Crystal & Symmetry & Method & Result \\
\hline
GaN (gallium nitride) & R3m & PET-OMAD-S (machine-learned potential) & unit cell volume (hexagonal axes, Z = 15) 341.5 Å³; volume per atom 11.38 Å³ \\
YCo$_2$Si$_2$ (yttrium cobalt silicide) & I4/mmm & AM05 & unit cell volume (10 atoms) 141.6 Å³ \\
LaRhSi$_3$ (lanthanum rhodium silicide) & I4mm & PET-MAD-S 1.6 (machine-learned potential) & unit cell volume 178.5 Å³; number of formula units Z 2 \\
TiAuGa2 & P4/mmm & DFT-r2SCAN & unit cell volume 63.53 Å³; number of atoms in the cell 4; volume per atom 15.88 Å³ \\
Ca$_3$PtAs$_2$ (calcium platinum arsenide) & Pnma & DFT-r2SCAN & unit cell volume 579.8 Å³; number of formula units Z 4 \\
Ag-Cu-Ni-Sn compound AgCuNiSn & R-3m & DFT-r2SCAN & unit cell volume (hexagonal axes) 358.0 Å³; number of atoms in the cell 24 \\
TaPt$_{27}$Au$_{17}$B$_6$ (tantalum platinum gold boride) & P3m1 & DFT (LDA) & unit cell volume (Z = 1) 744.6 Å³ \\
Mn-Pt compound MnPt$_7$ & I4/mmm & DFT-PBEsol & unit cell volume 237.0 Å³; number of formula units Z 2 \\
Sc-Ir compound Sc$_5$Ir & C2/m & DFT-r2SCAN & unit cell volume (Z = 2) 266.1 Å³; volume per atom 22.17 Å³ \\
La$_2$Pt$_6$SnB (lanthanum platinum tin boride) & R-3m & DFT-r2SCAN & unit cell volume (hexagonal axes) 582.6 Å³; number of formula units Z 3 \\
Y$_2$ZnGe (yttrium zinc germanide) & Cmcm & DFT-r2SCAN & unit cell volume (Z = 4) 351.8 Å³; volume per atom 21.99 Å³ \\
Mg$_2$MoO$_4$ (magnesium molybdenum oxide) & P4$_1$22 & r2SCAN+U & unit cell volume (Z = 4) 315.3 Å³ \\
ScHf$_3$N$_2$ (scandium hafnium nitride) & P-3m1 & revTPSS & unit cell volume (Z = 2) 185.4 Å³ \\
Dy$_2$CoTcO$_6$ (dysprosium cobalt technetium oxide) & P2$_1$/m & DFT-r2SCAN & unit cell volume 229.6 Å³; number of formula units Z 2; volume per atom 11.48 Å³ \\
LuKO$_2$ (lutetium potassium oxide) & R-3m & DFT-PBEsol & unit cell volume (hexagonal axes, 12 atoms) 210.8 Å³ \\
MgHfO$_3$ (magnesium hafnium oxide) & R-3 & SevenNet-l3i5 (machine-learned potential) & unit cell volume (hexagonal axes, Z = 6) 351.8 Å³ \\
CrRhCl$_6$ (chromium rhodium chloride) & C2 & r2SCAN+U+rVV10 & unit cell volume (Z = 2) 351.8 Å³; volume per atom 21.99 Å³ \\
In3PAsSb & Cm & SevenNet-l3i5 (machine-learned potential) & unit cell volume 367.6 Å³; number of formula units Z 2 \\
Mg-Ir compound Mg$_2$Ir & I4/mcm & DFT-r2SCAN & unit cell volume 223.8 Å³; number of formula units Z 4 \\
GeI$_3$Tl & R3m & PET-OMat-S (machine-learned potential) & unit cell volume (hexagonal axes) 695.4 Å³; number of atoms in the cell 15 \\
CaSn$_2$ZnO$_4$ (calcium tin zinc oxide) & P4mm & rVV10 & unit cell volume (8 atoms) 126.6 Å³ \\
I & I4/mmm & rev-vdW-DF2 & unit cell volume 75.84 Å³; number of atoms in the cell 2 \\
Sc$_3$Ga$_2$Ge$_3$ (scandium gallium germanide) & I4cm & DFT-r2SCAN & unit cell volume 582.7 Å³; number of formula units Z 4 \\
SiGe & P-6m2 & DFT-r2SCAN & unit cell volume 171.3 Å³; number of formula units Z 4 \\